Co2NiPd in P4/nmm
functional: LDA
remark: doubtful
MCA energy (positive for easy-axis anisotropy): -0.025 meV/atom
magneto-crystalline anisotropy energy (MAE) per volume (positive values favour an easy axis): -0.355 MJ/m³